Calculated properties

| crystal | space group | functional | result |
|---|---|---|---|
| Cs2RbMnF6 | I4/m, tetragonal | r2SCAN+U | electric field gradient (EFG) Vzz at cesium nuclei 2.58 ×10²¹ V/m²; ηQ(Cs) 0.00; absolute value of the nuclear quadrupole coupling constant of cesium 0.214 MHz; Cs NQR frequency ν_NQR (highest line) 0.046 MHz; electric field gradient (EFG) Vzz at rubidium nuclei -2.38 ×10²¹ V/m²; ηQ(Rb) 0.00 |
| Pd2VSe6 | C2/m, monoclinic | r2SCAN+rVV10 | electric field gradient (EFG) Vzz at vanadium nuclei -5.55 ×10²¹ V/m²; ηQ(V) 0.03; absolute value of the nuclear quadrupole coupling constant of vanadium 6.98 MHz; V NQR frequency ν_NQR (highest line) 1.50 MHz |
| Zr6RhZn | R-3 | r2SCAN | electric field gradient (EFG) Vzz at zirconium nuclei 11.8 ×10²¹ V/m²; ηQ(Zr) 0.52; absolute value of the nuclear quadrupole coupling constant of zirconium 50.1 MHz; Zr NQR frequency ν_NQR (highest line) 14.3 MHz; electric field gradient (EFG) Vzz at rhodium nuclei 4.41 ×10²¹ V/m²; ηQ(Rh) 0.00 |
| La3YCo | C2/m, monoclinic | r2SCAN | electric field gradient (EFG) Vzz at yttrium nuclei 5.50 ×10²¹ V/m²; ηQ(Y) 0.60; electric field gradient (EFG) Vzz at cobalt nuclei 13.4 ×10²¹ V/m²; ηQ(Co) 0.10; absolute value of the nuclear quadrupole coupling constant of cobalt 136 MHz; Co NQR frequency ν_NQR (highest line) 29.2 MHz |
| GeSe2F5 | C2/m | r2SCAN+rVV10 | electric field gradient (EFG) Vzz at germanium nuclei 13.3 ×10²¹ V/m²; ηQ(Ge) 0.49; absolute value of the nuclear quadrupole coupling constant of germanium 62.9 MHz; Ge NQR frequency ν_NQR (highest line) 10.3 MHz; electric field gradient (EFG) Vzz at selenium nuclei -39.7 ×10²¹ V/m²; ηQ(Se) 0.54 |
| ordered Ga0.5Al0.5Br2 | Pnna, orthorhombic | r2SCAN+rVV10 | electric field gradient (EFG) Vzz at gallium nuclei 0.84 ×10²¹ V/m²; ηQ(Ga) 0.15; absolute value of the nuclear quadrupole coupling constant of gallium 3.47 MHz; Ga NQR frequency ν_NQR (highest line) 1.74 MHz; electric field gradient (EFG) Vzz at aluminum nuclei -0.54 ×10²¹ V/m²; ηQ(Al) 0.26 |
| Mg2Ir5CuB2 | P4/mbm | r2SCAN | electric field gradient (EFG) Vzz at magnesium nuclei -0.44 ×10²¹ V/m²; absolute value of the nuclear quadrupole coupling constant of magnesium 2.13 MHz; Mg NQR frequency ν_NQR (highest line) 0.638 MHz; electric field gradient (EFG) Vzz at copper nuclei 1.27 ×10²¹ V/m²; ηQ(Cu) 0.00 |
| La3Sb2O | Pnma, orthorhombic | r2SCAN+rVV10 | electric field gradient (EFG) Vzz at oxygen nuclei 0.62 ×10²¹ V/m²; ηQ(O) 0.60; absolute value of the nuclear quadrupole coupling constant of oxygen 0.387 MHz; O NQR frequency ν_NQR (highest line) 0.109 MHz |